First-principles data

Calculations on AuY₆Se₂S₃ (C2/m) with r2SCAN meta-GGA yield a shear modulus of 47.1 GPa, a Young's modulus of 118 GPa, a Poisson ratio of 0.26, a density of 5.95 g/cm³, a hydrostatic bulk modulus of 81.3 GPa and a universal anisotropy index of 1.1.